Computed values

FrPu2Cl6 [C2/m] | r2SCAN+U | energy above hull (E_hull) 12 meV per atom | volumetric mass density 4.23 g/cm3
Ag2BO2F [Cmcm] | r²SCAN | principal EFG component Vzz at the Ag site -17.8 ×10²¹ V/m² | Ag quadrupolar asymmetry parameter ηQ 0.04 | principal EFG component Vzz at the B site 2.28 ×10²¹ V/m² | B quadrupolar asymmetry parameter ηQ 0.76 | magnitude of the B quadrupole coupling constant 2.24 MHz | position of the highest-frequency peak in the boron NQR spectrum 1.22 MHz
CsTl3(SeO3)2 [P-3] | r²SCAN | elastic tensor component C11 41.7 GPa | elastic tensor component C12 29.7 GPa | elastic tensor component C13 21.1 GPa | elastic tensor component C33 28.3 GPa | elastic tensor component C44 8.2 GPa | elastic tensor component C14 -2.3 GPa
TaVO4 [Cmmm] | r2SCAN+U (remark: has imaginary modes) | wavenumber of the most imaginary phonon mode -33 cm-1 | maximum phonon frequency 819 cm-1
CuAuInSn2 [P3m1] | HISS | average volume per atom 22.5 Å³ per atom
CeHf3O8 [P-1] | r2SCAN with HSE06 band edges (remark: only lower bounds) | p-type doping limit above the VBM 1.38 eV
Sn4OSe3 [Pmn2_1] | r2SCAN+rVV10 | m*_DOS (electrons) 1.3 m0 | NC (300 K) 3.9e+19 per cm³ | energy separation to the next conduction band 0.00 eV | valence-band hole effective mass 0.45 m0 | effective hole mass for density of states calculations 0.93 m0 | effective density of states at the valence band edge at 300 K 2.2e+19 per cm³
beta-gallium monosulfide, vacancy on the S sublattice (VS) | r2SCAN+rVV10 with HSE06 band edges | acceptor ionization energy (0/−) 1.64 eV | Ec − ε(0/−) 0.76 eV | ε(−/2−) − Ev 2.06 eV | Ec − ε(−/2−) 0.33 eV